SnPbSeTe [Pmn21] was studied in LDA, where its cell volume V equals 230.0 Å³ and its number of atoms in the cell equals 8. LiCeTeSe [R3m] was studied in r²SCAN+rVV10, where its unit cell volume (hexagonal axes) equals 333.7 Å³ and its number of formula units Z equals 3. Within PBEsol, Ni2In3 [P-3m1] is found to have a volume of the conventional unit cell (5 atoms) of 86.21 Å³ and a volume per atom of 17.24 Å³. Within PET-OMat-S (machine-learned potential), InAl4NSb4 [R3m] is found to have a volume of the conventional unit cell (hexagonal axes, Z = 3) of 814.1 Å³. Within MACE-MPA-0 (machine-learned potential), AgCu3Co2Bi2 [R3m] is found to have a cell volume V (hexagonal axes) of 423.1 Å³, a number of formula units Z of 3 and a volume per atom of 17.63 Å³. Within r2SCAN, Ca3Cu3(PO4)4 [P21/c] is found to have a unit cell volume (Z = 2) of 636.0 Å³ and a volume per atom of 12.23 Å³. Within LDA, rock-salt HfN [Fm-3m] is found to have a unit cell volume (Z = 4) of 89.19 Å³. BiSbS3 [R3m] was studied in PET-OMAD-S+D3(BJ) (machine-learned potential), where its unit cell volume (hexagonal axes) equals 347.6 Å³, its number of formula units Z equals 3 and its volume per atom equals 23.17 Å³. Within r2SCAN, Fe3CoAs2 [P-4m2] is found to have a cell volume V of 82.80 Å³, a number of atoms in the cell of 6 and a volume per atom of 13.80 Å³. AlBP2 [C2/m] was studied in vdW-DF-C09, where its unit-cell volume (32 atoms) equals 489.6 Å³. Within PBEsol, CeSeF [P63/mmc] is found to have a unit-cell volume (Z = 2) of 116.5 Å³. CdMg3S3Se [R3m] was studied in r2SCAN, where its volume of the unit cell (hexagonal axes) equals 581.3 Å³ and its number of atoms in the cell equals 24.